crystal & symmetry & system & theory & remark & result \\
\hline
Au2O4Sr & I4_1/a & gold antisite on the strontium site, Δμ from equilibrium with the host's decomposition products & r2SCAN with HSE06 band edges & - & energy of formation for net charge 0 with the electron chemical potential at the VBM 3.64 eV; energy of formation for net charge -1 with the electron chemical potential at the VBM 5.64 eV \\
Al2GeO4 & Ama2 & - & DFT-HSE06 & - & calculated VBM–CBM gap 5.3 eV \\
CaIn5Pb2 & P4/mmm & (112) slab & DFT-PBEsol & - & WF 3.8 eV \\
ordered Cd0.5Zn0.5Te & Cm & zinc antisite on the cadmium site, Wyckoff position 2a at (0.24, 0, 0.91), chemical potentials most favourable to the defect & r2SCAN+rVV10 with HSE06 band edges & - & energy of formation for net charge 0 with the electron chemical potential at the VBM -0.01 eV \\
AuGa3Zr2 & R-3m & -1.2% (11-20) biaxial strain & DFT-r2SCAN & - & perpendicular strain ε⊥ along the (11-20) normal 0.875 % \\
ordered Hf0.5Zr0.5O2 & Pc & fluorine on the oxygen site, long-range-ordered alloy & DFT-HSE06 & shallow levels aren't counted & upper limit of the stable charge-state range 1 e; lowest stable q -1 e \\
HfZr2O & C2 & at 3 GPa & DFT-r2SCAN & - & longest center-to-vertex distance in the Zr coordination polyhedron 2.276 angstrom; ΔV/V -1.919 % \\
Ba5Bi5In4 & P4nc & - & r2SCAN+rVV10 & - & ΔHf -0.9 eV/atom \\
CaSeO3 (calcium selenite) & P2_1/c & - & DFT-r2SCAN & - & K0 62 GPa \\
C2NOTi4 & P2/m & - & DFT-r2SCAN & - & Drude plasma frequency 5.25 eV; vF,rms 5.44 ×10⁵ m/s; interconnect figure of merit ρλ 10.2 ×10⁻¹⁶ Ω m²; minimum plasma frequency 4.30 eV; ħω_p (max) 5.80 eV; resistivity–mean free path product along the best axis 8.54 ×10⁻¹⁶ Ω m² \\
ordered Mg0.5Hg0.5O & C2/c & free carriers (electrons) & r2SCAN with spin–orbit coupling & - & S at carrier concentration 1e+18 cm⁻³ and T = 900 K -606 μV K⁻¹; S at carrier concentration 1e+19 cm⁻³ and T = 900 K -409 μV K⁻¹; S at carrier concentration 1e+20 cm⁻³ and T = 900 K -227 μV K⁻¹; S at carrier concentration 1e+21 cm⁻³ and T = 900 K -99 μV K⁻¹ \\
CoMoO6Sr2 & P-1 & - & r2SCAN+U shifted to the HSE06 gap & - & calculated optical absorption onset relative to Eg 0.33 eV; photon energy hν at the 10 per micron onset of direct absorption 2.95 eV; α at 589 nm (direct transitions only) 0.00 per μm; ideal solar cell efficiency η (thickness L = 0.5 μm, direct absorption) 6.7 % \\
Nd(NO3)3·6H2O & P-1 & - & DFT-HSE06 & 4f levels left out & calculated VBM–CBM gap 5.4 eV \\
Ru2AlSi2 & P-3m1 & - & AM05 & - & softest optical mode frequency at q = 0 (negative if unstable) 138.2 cm-1 \\
Dy(OH)2Cl & P21/m & holes & r2SCAN with spin–orbit coupling & - & S at carrier concentration 1e+18 cm⁻³ and T = 300 K 579 μV K⁻¹; S at carrier concentration 1e+19 cm⁻³ and T = 300 K 383 μV K⁻¹; S at carrier concentration 1e+20 cm⁻³ and T = 300 K 200 μV K⁻¹; S at carrier concentration 1e+21 cm⁻³ and T = 300 K 81 μV K⁻¹ \\
wurtz-stannite Ag2CdGeS4 & - & - & r2SCAN with spin–orbit coupling & The undoped crystal's own electrons and holes change the coefficient by 10 μV/K or more up to 10¹⁸ per cm³ at 900 K, and the second set's often at heavier doping and lower temperature too. Those values hang on the gap, and on giving electrons and holes the same relaxation time. r2SCAN usually makes a gap too narrow. HSE06 gives these bands a gap of 1.75 eV & intrinsic S at T = 600 K (DOS scattering model) -891 μV K⁻¹; intrinsic S at T = 900 K (DOS scattering model) -586 μV K⁻¹ \\